(B2H4Br2)(H2) (space group No. 2) | r2SCAN+rVV10 | ΔHf: -0.2 eV per atom
BaSc2S4 (space group No. 63) | DFT-r2SCAN | ΔHf: -2.3 eV per atom
Mn2Pd5Cu (space group No. 139) | DFT-r2SCAN | ΔHf: -0.4 eV per atom
RuCoCuAl (space group No. 99) | DFT-r2SCAN | ΔHf: -0.1 eV per atom